Simulation summary

formula	symmetry	method	result
monoclinic iridium nickel silicide IrNi3Si4	Pm	DFT (PBEsol)	cell volume V 99.99 Å³; number of atoms in the cell 8
tetragonal barium gold fluoride BaAu2F8	I-4	DFT (r2SCAN)	unit cell volume (Z = 4) 719.4 Å³
MgGa3	Pm-3m	DFT (r2SCAN)	unit cell volume 71.16 Å³; number of atoms in the cell 4
tetragonal hafnium titanium niobium nitride HfTi4NbN6	P4/mmm	PET-OMAD-S (machine-learned potential)	cell volume V (Z = 1) 119.1 Å³; volume per atom 9.928 Å³
TeSCl8	Fmm2	r2SCAN+D4	volume of the conventional unit cell 2276 Å³; number of formula units Z 8
tetragonal MgRb2H2F2	I4/mmm	DFT (r2SCAN)	unit cell volume (14 atoms) 228.5 Å³
tetragonal beryllium telluride BeTe	P42/mnm	vdW-DF2	cell volume V (8 atoms) 202.2 Å³; volume per atom 25.28 Å³
triclinic C15H13NO2	P-1	r2SCAN+rVV10	unit cell volume (Z = 2) 554.9 Å³; volume per atom 8.950 Å³
rhombohedral yttrium scandium aluminum nitride Y2Sc2AlN5	R3m	hybrid DFT (HSE06)	unit-cell volume (hexagonal axes) 358.4 Å³; number of formula units Z 3
tetragonal InTe	-	PET-OMAD-S (machine-learned potential)	conventional cell volume (Z = 8) 489.1 Å³
Mn(CN)2	P-43m	r2SCAN+rVV10	cell volume 221.7 Å³; number of atoms in the cell 10
orthorhombic barium manganese oxide Ba2Mn2O5	Pbam	r2SCAN+U+rVV10	unit-cell volume 250.7 Å³; number of atoms in the cell 18
rhombohedral gallium aluminum antimonide GaAlSb2	R3m	DFT (PBE)	unit cell volume (hexagonal axes) 361.5 Å³; number of formula units Z 3
cubic calcium magnesium cadmium telluride CaMg3Cd12Te16	I-43m	HSEsol	unit cell volume (64 atoms) 2196 Å³; volume per atom 34.31 Å³
trigonal CdSiSbCl	P3m1	rev-vdW-DF2	unit cell volume 228.7 Å³; number of formula units Z 2
TiNbVTaO8	Pm	DFT (r2SCAN)	volume of the conventional unit cell 135.3 Å³; number of atoms in the cell 12; volume per atom 11.27 Å³